- CsMg2BiSe [Cmcm]: r2SCAN+rVV10 unit cell volume 663.6 Å³, number of formula units Z 4, volume per atom 33.18 Å³
- Po₂Sb₂Te [R3̄m, no. 166]: r2SCAN+D4 volume of the unit cell (hexagonal axes, Z = 3) 513.0 Å³
- β-LiPb: DFT (r2SCAN) unit-cell volume 44.38 Å³, number of atoms in the cell 2
- InN₃Sc₂ [I4/mmm, no. 139]: PET-MAD-S 1.6 (machine-learned potential) cell volume V (Z = 2) 141.2 Å³
- Co₄In₅Ni [P4/mmm, no. 123]: DFT (r2SCAN) (remark: doubtful) unit cell volume 150.6 Å³, number of atoms in the cell 10, volume per atom 15.06 Å³
- Cl₆H₈N₂Re [Fm3̄m, no. 225]: r2SCAN+rVV10 volume of the unit cell (Z = 4) 933.6 Å³, volume per atom 13.73 Å³
- BaIK₃Se₂ [P4/mmm, no. 123]: DFT (PBEsol) cell volume V 291.7 Å³, number of atoms in the cell 7
- AsLiO₄Sr [P6₁, no. 169]: DFT (r2SCAN) volume of the unit cell 572.5 Å³, number of atoms in the cell 42, volume per atom 13.63 Å³